| formula | space group | case | theory | remark | result |
|---|---|---|---|---|---|
| BaIr3Zn2 | P6/mmm, No. 191 | - | r2SCAN | - | interband ε2 (3 eV) 6.6; interband ε2 (5 eV) 5.2 |
| BaGa2Se4 | Cccm, No. 66 | substitutional vanadium impurity at the Ga site | r2SCAN+rVV10 with HSE06 band edges | - | transition level above valence band (+1/0) 0.83 eV; transition level below conduction band (+1/0) 1.98 eV; transition level above valence band (0/-1) 2.49 eV; transition level below conduction band (0/-1) 0.32 eV |
| Hf2Ir3Al9 | Cmcm | - | r2SCAN | - | elastic constant (C11) 319 GPa; elastic constant (C12) 101 GPa; elastic constant (C13) 82.8 GPa; elastic constant (C22) 325 GPa; elastic constant (C23) 84.0 GPa; elastic constant (C33) 293 GPa |
| KCmSiSe4 | P21 | - | r2SCAN+rVV10 | - | energy above hull 0.0 meV/atom; cohesive energy 4.34 eV/atom; density 5.36 g/cm³; net moment 0.00 μB per formula unit; formation energy with spin-orbit coupling -1.372 eV/atom |
| YInSc2B2N6 | Cm, No. 8 | - | HSE06 | doubtful | hole mass (harmonic mean over directions) 0.786 m_e |
| NH4Fe3(SO4)2(OH)6 | C2 | - | r2SCAN+U+rVV10 | - | largest spin moment within a sphere 4.03 μB |
| ilmenite-type CuVO3 | R-3, No. 148 | substitutional Cl impurity at the O site, at the allowed chemical potentials that minimize its formation energy | r2SCAN with HSE06 band edges | further charges may be stable | formation energy with Fermi level in mid gap 1.91 eV |
| β-gallia-type Al2O3 (100) covered by Ag (111) | - | - | r2SCAN+rVV10 | - | spacing 2.89 Å |